PBEsol+DMFT run on orthorhombic V2Al5Zn (Cmmm) finished: electronic heat capacity coefficient γ = 12.784 mJ/(mol K²)
r2SCAN run on orthorhombic Y4PtAl3 (Pmm2) finished: energy above hull = 38 meV/atom, cohesive energy = 4.80 eV/atom, states at Fermi level = 0.61 per eV per atom, unenhanced Sommerfeld coefficient = 11.52 mJ/(mol K²), density = 5.43 g/cm³, formation energy with spin-orbit coupling = -0.679 eV/atom
r2SCAN run on Y3Co2Zn9 (Immm) finished: energy above hull = 60 meV/atom, cohesive energy = 2.79 eV/atom, states at Fermi level = 0.55 per eV per atom, unenhanced Sommerfeld coefficient = 17.9 mJ/(mol K²), density = 6.80 g/cm³
r2SCAN run on Pt2Au (P-3m1) finished: energy above hull = 38 meV/atom, cohesive energy = 4.89 eV/atom, states at Fermi level = 1.17 per eV per atom, unenhanced Sommerfeld coefficient = 8.31 mJ/(mol K²), density = 20.36 g/cm³, formation energy with spin-orbit coupling = 0.027 eV/atom
r2SCAN run on orthorhombic LaPtZn2 (Cmcm) finished: energy above hull = 11 meV/atom, cohesive energy = 3.91 eV/atom, states at Fermi level = 0.43 per eV per atom, unenhanced Sommerfeld coefficient = 4.04 mJ/(mol K²), density = 9.61 g/cm³, formation energy with spin-orbit coupling = -0.756 eV/atom
r2SCAN run on rhombohedral sodium hexafluoroarsenate (NaAsF6) (R-3) finished: isochoric heat capacity (50 K) = 42.4 J/(mol K), isochoric heat capacity (100 K) = 76.8 J/(mol K), isochoric heat capacity (200 K) = 128.0 J/(mol K), isochoric heat capacity (298 K) = 156.0 J/(mol K), isochoric heat capacity (600 K) = 185.6 J/(mol K), isochoric heat capacity (1000 K) = 194.4 J/(mol K)
r2SCAN run on La21Fe8C12Sb7 (Fm-3m) finished: energy above hull = 30 meV/atom, cohesive energy = 5.35 eV/atom, states at Fermi level = 0.44 per eV per atom, unenhanced Sommerfeld coefficient = 49.9 mJ/(mol K²), density = 6.41 g/cm³, formation energy with spin-orbit coupling = -0.582 eV/atom
r2SCAN+rVV10 run on trigonal Ca3TeS2 (P-3m1) finished: isochoric heat capacity (50 K) = 35.4 J/(mol K), isochoric heat capacity (100 K) = 90.6 J/(mol K), isochoric heat capacity (200 K) = 130.2 J/(mol K), isochoric heat capacity (298 K) = 140.4 J/(mol K), isochoric heat capacity (600 K) = 147.0 J/(mol K), isochoric heat capacity (1000 K) = 148.8 J/(mol K)
r2SCAN run on orthorhombic Ni13Zn3 (Amm2) finished: energy above hull = 29 meV/atom, cohesive energy = 4.12 eV/atom, states at Fermi level = 1.02 per eV per atom, unenhanced Sommerfeld coefficient = 38.7 mJ/(mol K²), density = 9.13 g/cm³
PBEsol+DMFT run on Rh2NiAl4 (R-3m), (0001) surface, 6.7 Å film finished: electronic heat capacity coefficient γ = 8.526 mJ/(mol K²)
PBEsol+DMFT run on B11 TiAu finished: electronic heat capacity coefficient γ = 2.922 mJ/(mol K²)
r2SCAN run on orthorhombic Y2ScZr (Amm2) finished: energy above hull = 89 meV/atom, cohesive energy = 4.41 eV/atom, states at Fermi level = 1.07 per eV per atom, unenhanced Sommerfeld coefficient = 10.04 mJ/(mol K²), density = 4.58 g/cm³
PBEsol+DMFT run on VW3Cr4 (P4/mmm) finished: electronic heat capacity coefficient γ = 12.928 mJ/(mol K²)
r2SCAN run on orthorhombic LaYGaSi (Amm2) finished: energy above hull = 31 meV/atom, cohesive energy = 4.68 eV/atom, states at Fermi level = 0.52 per eV per atom, unenhanced Sommerfeld coefficient = 4.92 mJ/(mol K²), density = 5.41 g/cm³
r2SCAN run on BiVO4 (Pbcn) finished: vibrational entropy (50 K) = 16.2 J/(mol K), vibrational entropy (100 K) = 45.0 J/(mol K), vibrational entropy (200 K) = 97.8 J/(mol K), vibrational entropy (298 K) = 139.8 J/(mol K), vibrational entropy (600 K) = 229.2 J/(mol K), vibrational entropy (1000 K) = 301.2 J/(mol K)
PBEsol+DMFT run on orthorhombic manganese tetraboride (010) (MnB4) (Pnnm), 13.3 Å thick layer finished: electronic heat capacity coefficient γ = 8.250 mJ/(mol K²)
r2SCAN run on hexagonal silver nickelate (AgNiO2) (P63/mmc) finished: energy above hull = 0.0 meV/atom, cohesive energy = 4.11 eV/atom, states at Fermi level = 0.38 per eV per atom, unenhanced Sommerfeld coefficient = 3.60 mJ/(mol K²), density = 7.29 g/cm³
PBEsol run on orthorhombic magnesium molybdate (MgMoO4) (Cmcm) finished: lowest optical phonon at the zone centre (negative if imaginary) = 109.0 cm⁻¹, mean electronic relative permittivity = 3.397, mean linear thermal expansion coefficient at 300 K = 11.02 10⁻⁶/K, mean Grüneisen parameter at 300 K = 0.810, heat capacity at constant pressure at 300 K = 111.06 J/(mol K), entropy at 298.15 K = 112.62 J/(mol K) [observed: MgMoO4 (C2/m): heat capacity 111.17 J/(mol K) (298 K), standard entropy 29 cal/(mol K) (298 K)]
r2SCAN run on Sc4Ta2In3C3 (C2/c) finished: energy above hull = 19 meV/atom, cohesive energy = 5.86 eV/atom, states at Fermi level = 0.47 per eV per atom, unenhanced Sommerfeld coefficient = 13.4 mJ/(mol K²), density = 7.40 g/cm³, formation energy with spin-orbit coupling = -0.692 eV/atom
r2SCAN run on Y3Sc4Se8 (C2/m) finished: energy above hull = 28 meV/atom, cohesive energy = 5.22 eV/atom, states at Fermi level = 0.47 per eV per atom, unenhanced Sommerfeld coefficient = 16.7 mJ/(mol K²), density = 5.12 g/cm³
r2SCAN run on tetragonal In4PAs2Sb (I-4) finished: lowest optical phonon at the zone centre (negative if imaginary) = 52.36 cm⁻¹, mean linear thermal expansion coefficient at 300 K = 5.170 10⁻⁶/K, mean Grüneisen parameter at 300 K = 0.647, heat capacity at constant pressure at 300 K = 189.44 J/(mol K), entropy at 298.15 K = 304.16 J/(mol K)
PET-OMat, harmonic, at constant volume, on a structure that the potential relaxed and DFT didn't run on rhombohedral Sc2Mg3Co3 (R-3m) finished: harmonic heat capacity at 298 K by a learned potential = 186.4 J/(mol K)
PBEsol+DMFT run on monoclinic niobium(III) oxide (Nb2O3) (C2/c) finished: electronic heat capacity coefficient γ = 2.900 mJ/(mol K²)
r2SCAN run on trigonal Ba3Bi2PaO9 (P-3m1) finished: energy above hull = 56 meV/atom, cohesive energy = 5.43 eV/atom, states at Fermi level = 0.14 per eV per atom, unenhanced Sommerfeld coefficient = 5.1 mJ/(mol K²), density = 7.62 g/cm³, formation energy with spin-orbit coupling = -2.536 eV/atom
r2SCAN run on tetragonal BaMg2AgZn (I4mm) finished: energy above hull = 27 meV/atom, cohesive energy = 2.14 eV/atom, states at Fermi level = 0.69 per eV per atom, unenhanced Sommerfeld coefficient = 8.10 mJ/(mol K²), density = 4.54 g/cm³
PBEsol+DMFT run on ZrNbSi2Sb2 (P4mm) finished: electronic heat capacity coefficient γ = 3.942 mJ/(mol K²)
r2SCAN, harmonic run on Ni4Cu3Si (I4/mmm) finished: ratio of the lowest phonon gap's upper edge to its lower (1 if there is no gap) by r2SCAN = 1, zero-point energy by r2SCAN = 38.7 meV per atom, vibrational entropy at 298 K by r2SCAN = 222.4 J/(mol K)
r2SCAN run on InTi4N3 (P63/mmc) finished: energy above hull = 0.0 meV/atom, cohesive energy = 6.03 eV/atom, states at Fermi level = 0.23 per eV per atom, unenhanced Sommerfeld coefficient = 4.32 mJ/(mol K²), density = 6.12 g/cm³
r2SCAN run on tetragonal Fe2NiPt (I-4m2) finished: energy above hull = 48 meV/atom, cohesive energy = 5.11 eV/atom, states at Fermi level = 0.73 per eV per atom, unenhanced Sommerfeld coefficient = 6.88 mJ/(mol K²), density = 11.98 g/cm³, formation energy with spin-orbit coupling = -0.194 eV/atom
r2SCAN run on ZrAu3Al2 (P63/mmc) finished: energy above hull = 49 meV/atom, cohesive energy = 4.37 eV/atom, states at Fermi level = 0.44 per eV per atom, unenhanced Sommerfeld coefficient = 6.18 mJ/(mol K²), density = 11.61 g/cm³, formation energy with spin-orbit coupling = -0.549 eV/atom
PBEsol+DMFT run on orthorhombic Pt6Ni5Zn (001) (Immm), 5.7 Å thick layer finished: electronic heat capacity coefficient γ = 104.81 mJ/(mol K²)
r2SCAN run on tetragonal NbPtGa2 (P4/mmm) finished: energy above hull = 122 meV/atom, cohesive energy = 4.95 eV/atom, states at Fermi level = 0.47 per eV per atom, unenhanced Sommerfeld coefficient = 4.44 mJ/(mol K²), density = 11.39 g/cm³, formation energy with spin-orbit coupling = -0.487 eV/atom